DFT results

r2SCAN run on orthorhombic indium tantalate (InTaO₄) (Pnc2, #30) finished: stiffness coefficient c44 = 74.2 GPa, stiffness coefficient c55 = 62.6 GPa, stiffness coefficient c66 = 99.0 GPa
r2SCAN run on WMnFeAl (F-43m) finished: stiffness coefficient c11 = 478 GPa, stiffness coefficient c12 = 160 GPa, stiffness coefficient c44 = 168 GPa
r2SCAN run on orthorhombic titanium monosilicide (TiSi) (Cmcm, #63) finished: stiffness coefficient c44 = 78.2 GPa, stiffness coefficient c55 = 163 GPa, stiffness coefficient c66 = 75.3 GPa
r2SCAN run on orthorhombic Sm₂Ni₂In (Cmmm, #65) finished: stiffness coefficient c11 = 110 GPa, stiffness coefficient c12 = 65.7 GPa, stiffness coefficient c13 = 70.4 GPa, stiffness coefficient c22 = 117 GPa, stiffness coefficient c23 = 53.4 GPa, stiffness coefficient c33 = 107 GPa
r2SCAN run on triclinic FeSi₄P₄ (P1, #1) finished: stiffness coefficient c24 = 31.6 GPa, stiffness coefficient c25 = -13.1 GPa, stiffness coefficient c26 = -7.3 GPa, stiffness coefficient c34 = -14.2 GPa, stiffness coefficient c35 = 12.1 GPa, stiffness coefficient c36 = 3.1 GPa
r2SCAN run on NaY(PO4)F (C2/m) finished: stiffness coefficient c46 = -16.9 GPa
r2SCAN+U run on monoclinic Mn₇CrO₁₆ (P2/m, #10) finished: stiffness coefficient c44 = 93.1 GPa, stiffness coefficient c55 = 93.7 GPa, stiffness coefficient c66 = 47.9 GPa, stiffness coefficient c15 = -2.0 GPa, stiffness coefficient c25 = -1.2 GPa, stiffness coefficient c35 = -1.1 GPa
r2SCAN+U run on Ba2Fe2Ti4O13 (C2/m) finished: stiffness coefficient c11 = 169 GPa, stiffness coefficient c12 = 114 GPa, stiffness coefficient c13 = 89.7 GPa, stiffness coefficient c22 = 293 GPa, stiffness coefficient c23 = 101 GPa, stiffness coefficient c33 = 255 GPa
r2SCAN+U run on MgMnSiO5 (P-1) finished: stiffness coefficient c24 = 26.3 GPa, stiffness coefficient c25 = 9.7 GPa, stiffness coefficient c26 = -39.4 GPa, stiffness coefficient c34 = -11.1 GPa, stiffness coefficient c35 = 16.2 GPa, stiffness coefficient c36 = -21.5 GPa
r2SCAN+rVV10 run on orthorhombic LaMgTe₂ (Amm2, #38) finished: stiffness coefficient c44 = 22.5 GPa, stiffness coefficient c55 = 26.3 GPa, stiffness coefficient c66 = 46.3 GPa
r2SCAN+rVV10 run on triclinic C₉H₁₆O₄ (P1̄, #2) finished: stiffness coefficient c45 = -2.3 GPa, stiffness coefficient c46 = 0.7 GPa, stiffness coefficient c56 = 2.5 GPa
r2SCAN+U run on Cs2AgCeBr6 (Fm-3m) finished: stiffness coefficient c11 = 37.2 GPa, stiffness coefficient c12 = 16.2 GPa, stiffness coefficient c44 = 7.0 GPa
r2SCAN run on rhombohedral Sr₃LaNb₃O₁₂ (R3, #146) finished: stiffness coefficient c11 = 254 GPa, stiffness coefficient c12 = 109 GPa, stiffness coefficient c13 = 74.1 GPa, stiffness coefficient c33 = 170 GPa, stiffness coefficient c44 = 58.3 GPa, stiffness coefficient c14 = 18.5 GPa
r2SCAN+rVV10 run on chalcopyrite CdSnP2 (I-42d) finished: stiffness coefficient c11 = 94.3 GPa, stiffness coefficient c12 = 53.6 GPa, stiffness coefficient c13 = 54.9 GPa, stiffness coefficient c33 = 92.1 GPa, stiffness coefficient c44 = 42.9 GPa, stiffness coefficient c66 = 41.8 GPa
r2SCAN+U run on triclinic V₂Si₄O₁₁ (P1̄, #2) finished: stiffness coefficient c11 = 231 GPa, stiffness coefficient c12 = 39.1 GPa, stiffness coefficient c13 = 58.9 GPa, stiffness coefficient c22 = 149 GPa, stiffness coefficient c23 = 46.2 GPa, stiffness coefficient c33 = 223 GPa
r2SCAN run on triclinic KDP (KH₂PO₄) (P1̄, #2) finished: stiffness coefficient c11 = 43.5 GPa, stiffness coefficient c12 = 14.9 GPa, stiffness coefficient c13 = 17.3 GPa, stiffness coefficient c22 = 52.8 GPa, stiffness coefficient c23 = 19.5 GPa, stiffness coefficient c33 = 71.3 GPa